DFT results

When Pd15Bi4Sb [P4/mmm] is calculated with r2SCAN meta-GGA, the Fermi-level DOS projected onto Pd 4d orbitals (per eV per Pd atom) is 0.71, the Fermi-level DOS projected onto Bi 6s orbitals (per eV per Bi atom) is 0.058, the Fermi-level DOS projected onto Bi 6p orbitals (per eV per Bi atom) is 1.13, the Fermi-level DOS projected onto Sb 5s orbitals (per eV per Sb atom) is 0.050 and the Fermi-level DOS projected onto Sb 5p orbitals (per eV per Sb atom) is 0.98. When CuPt-ordered In2AsP [R3m] is calculated with r2SCAN+rVV10 and r2SCAN, the average LO phonon energy is 36 meV. When apatite-type Ba5Os3O15Cl is calculated with r2SCAN meta-GGA, the one-dimensional rms displacement of Ba atoms at 298 K is 0.099 Å, the one-dimensional rms displacement of Os atoms at 298 K is 0.085 Å, the one-dimensional rms displacement of Cl atoms at 298 K is 0.154 Å and the one-dimensional rms displacement of O atoms at 298 K is 0.120 Å. We ran r2SCAN meta-GGA on Pb2O3 [R-3] and found that its electron effective mass in the ab plane is 2.2 mₑ and its me*[001] is 0.59 mₑ.